Calculated properties

AlAu$_4$Ba$_2$Sn$_3$ (space group P-4m2)
functional: r2SCAN
Fermi-level DOS projected onto Ba 5d orbitals (per eV per Ba atom): 0.50
Fermi-level DOS projected onto Au 5d orbitals (per eV per Au atom): 0.10
Fermi-level DOS projected onto Al 3p orbitals (per eV per Al atom): 0.49
Fermi-level DOS projected onto Sn 5s orbitals (per eV per Sn atom): 0.049
Fermi-level DOS projected onto Sn 5p orbitals (per eV per Sn atom): 0.50

Ir$_4$Mg$_3$W (space group P4/mmm)
functional: r2SCAN
Fermi-level DOS projected onto W 5d orbitals (per eV per W atom): 0.35
Fermi-level DOS projected onto Ir 5d orbitals (per eV per Ir atom): 0.19

Ga$_6$MnTb$_2$ (space group Fm-3m)
functional: r2SCAN
Fermi-level DOS projected onto Tb 5d orbitals (per eV per Tb atom): 0.35
Fermi-level DOS projected onto Mn 3d orbitals (per eV per Mn atom): 0.38
Fermi-level DOS projected onto Ga 4s orbitals (per eV per Ga atom): 0.022
Fermi-level DOS projected onto Ga 4p orbitals (per eV per Ga atom): 0.15

Al$_6$Cu$_5$Pd (space group Cmmm)
functional: r2SCAN
Fermi-level DOS projected onto Pd 4d orbitals (per eV per Pd atom): 0.085
Fermi-level DOS projected onto Cu 3d orbitals (per eV per Cu atom): 0.045
Fermi-level DOS projected onto Al 3p orbitals (per eV per Al atom): 0.13

CoGaRuSi (space group F-43m)
functional: r2SCAN
Fermi-level DOS projected onto Co 3d orbitals (per eV per Co atom): 0.36
Fermi-level DOS projected onto Ru 4d orbitals (per eV per Ru atom): 0.39
Fermi-level DOS projected onto Ga 4s orbitals (per eV per Ga atom): 0.047
Fermi-level DOS projected onto Ga 4p orbitals (per eV per Ga atom): 0.094
Fermi-level DOS projected onto Si 3p orbitals (per eV per Si atom): 0.10

Os$_2$Ti$_5$ (space group R-3m)
functional: r2SCAN
Fermi-level DOS projected onto Ti 3d orbitals (per eV per Ti atom): 0.73
Fermi-level DOS projected onto Os 5d orbitals (per eV per Os atom): 0.12

Y3Fe (space group Pnma)
functional: r2SCAN
Fermi-level DOS projected onto Y 4d orbitals (per eV per Y atom): 0.88
Fermi-level DOS projected onto Fe 3d orbitals (per eV per Fe atom): 0.68

MgRh$_5$Zr$_4$ (space group P4/mmm)
functional: r2SCAN
Fermi-level DOS projected onto Zr 4d orbitals (per eV per Zr atom): 0.74
Fermi-level DOS projected onto Rh 4d orbitals (per eV per Rh atom): 0.58

SrMg6Zn6 (space group Immm)
functional: r2SCAN
Fermi-level DOS projected onto Sr 4d orbitals (per eV per Sr atom): 0.94
Fermi-level DOS projected onto Zn 3d orbitals (per eV per Zn atom): 0.005

In$_3$MgSc$_5$ (space group P6$_3$/mcm)
functional: r2SCAN
Fermi-level DOS projected onto Sc 3d orbitals (per eV per Sc atom): 0.74
Fermi-level DOS projected onto In 5s orbitals (per eV per In atom): 0.003
Fermi-level DOS projected onto In 5p orbitals (per eV per In atom): 0.13

Cu$_5$Pd (space group Amm2)
functional: r2SCAN
Fermi-level DOS projected onto Pd 4d orbitals (per eV per Pd atom): 0.25
Fermi-level DOS projected onto Cu 3d orbitals (per eV per Cu atom): 0.10

Ce2NbReN6 (space group P21/c)
functional: r2SCAN
Fermi-level DOS projected onto Ce 5d orbitals (per eV per Ce atom): 0.086
Fermi-level DOS projected onto Ce 4f orbitals (per eV per Ce atom): 1.38
Fermi-level DOS projected onto Nb 4d orbitals (per eV per Nb atom): 0.39
Fermi-level DOS projected onto Re 5d orbitals (per eV per Re atom): 1.15
Fermi-level DOS projected onto N 2p orbitals (per eV per N atom): 0.13